Calculated properties

HSE06 run on Sr2YScAu4Zn4 (C2/m) finished: volume of the unit cell = 545.1 Å³, number of formula units Z = 2, volume per atom = 22.71 Å³
PBEsol run on RaPdP (P213, No. 198) finished: volume of the unit cell = 289.9 Å³, number of formula units Z = 4
rev-vdW-DF2 run on Mo2S2SeTe (P3m1, No. 156) finished: volume of the unit cell = 120.6 Å³, number of formula units Z = 1
r2SCAN run on BaBe13 (P-6) finished: volume of the unit cell = 510.7 Å³, number of formula units Z = 3
r²SCAN+rVV10 run on Y2Bi2Te5Se (R-3m) finished: volume of the unit cell (hexagonal axes, 30 atoms) = 1009 Å³
PET-MAD-S 1.6+D3(BJ) (machine-learned potential) run on Cd4SeSTe2 (Aem2, No. 39) finished: volume of the unit cell = 971.2 Å³, number of atoms in the cell = 32
PBEsol run on Ag2CuSn (P21/m, No. 11) finished: volume of the unit cell (Z = 2) = 134.2 Å³
PBEsol+D3 run on Au2AlBSe4 (I-4, No. 82) finished: volume of the unit cell = 329.8 Å³, number of atoms in the cell = 16
r2SCAN run on NbBeB (P-6m2, No. 187) finished: volume of the unit cell (Z = 1) = 30.18 Å³, volume per atom = 10.06 Å³
SevenNet-l3i5 (machine-learned potential) run on Ga7P3Bi3Sb (R3m) finished: volume of the unit cell (hexagonal axes) = 1119 Å³, number of formula units Z = 3, volume per atom = 26.65 Å³
PBEsol run on ZrTi3Si8 (Cm, No. 8) finished: volume of the unit cell = 349.6 Å³, number of formula units Z = 2
BEEF-vdW run on RaPdCl6 (R-3m, No. 166) finished: volume of the unit cell (hexagonal axes, 24 atoms) = 691.8 Å³